Simulation summary

HSE06 hybrid DFT run on sodium astatide (space group #225) finished: calculated band gap = 3.41 eV
r2SCAN meta-GGA run on theta-copper dialuminide, dilute solid solution of manganese (remark: it replaces Cu) finished: heat of solution at saturation = 0.85 eV, change of volume = 3.1 Å³ per solute atom, solute moment = 2.8 μB
r2SCAN with HSE06 band edges run on GaInBa2O5 (space group #74), Mg_Ga (remark: further charges may be stable) finished: transition level above valence band (0/-1) = 0.35 eV, transition level below conduction band (0/-1) = 2.56 eV
r2SCAN+rVV10 run on C12H12CdN12 (110) (space group #2), H-terminated, with H and N beneath finished: outer atoms move out from slab middle (H) = 0.13 Å
r2SCAN+U run on HTB-iron trifluoride (space group #63), at 600 K finished: lattice thermal conductivity within one 100 nm grain (a) = 1.8 W/(m K), lattice thermal conductivity within one 100 nm grain (b) = 1.7 W/(m K), lattice thermal conductivity within one 100 nm grain (c) = 2.3 W/(m K)
r2SCAN with HSE06 band edges run on Ca5Si2O8(CO3) (space group P21/c), N on O's site, site 4e at 0.26 0.7 0.21 (remark: further charges may be stable) finished: zero phonon line (electron capture at charge 0) = 4.30 eV, relaxation energy (electron capture at charge 0) = 1.51 eV, mean phonon energy (electron capture at charge 0) = 86 meV, lower bound on the Huang Rhys factor (electron capture at charge 0) = 17.6, emission peak if radiative (electron capture at charge 0) = 2.79 eV
PET-MAD-S 1.6 (machine-learned potential) run on InAuScLi (space group #216) finished: lowest optical phonon at the zone centre (negative if imaginary) = 122.2 cm⁻¹
r2SCAN+rVV10 run on Rb3Pb2NpSe6 (space group C2/m) finished: site moments (Pb) = -0.03 μB, site moments (Np) = 2.92 μB
HSE06 hybrid DFT run on TiCaNaCl6 (space group #15) finished: sizes of the largest moments within atomic spheres (Ti) = 0.83 μB
r2SCAN meta-GGA run on Ag2Pd8Rh (space group #12) finished: electrons per atom (filled shells, Rh 4d) = 8.1, band centre from the Fermi level (filled shells, Rh 4d) = -2.52 eV, electrons per atom (filled shells, Pd 4d) = 9.3, band centre from the Fermi level (filled shells, Pd 4d) = -2.47 eV, electrons per atom (filled shells, Ag 4d) = 9.8, band centre from the Fermi level (filled shells, Ag 4d) = -4.28 eV
r2SCAN meta-GGA run on MnTi4N2 (space group #63) finished: shear modulus = 131 GPa, Young's modulus = 314 GPa, Poisson ratio = 0.20, density = 5.43 g/cm³, hydrostatic bulk modulus = 174 GPa, universal anisotropy index = 0.07
WC run on BiAu2Pd2, slab cut parallel to the (100) plane, about 14 Å thick (on the ordered crystal's own axes), with Pt for the outermost Au (remark: doubtful: the cells may differ in a second way, such as a distortion that only some of them made, so their differences needn't come from the stated change) finished: work function = 4.48 eV